Calculated properties

SrTcCl6 [R-3]; r2SCAN+rVV10; theoretical least direct gap 1.98 eV
Mg4NiRh3 [R-3m]; r2SCAN meta-GGA; formation energy -0.40 eV/atom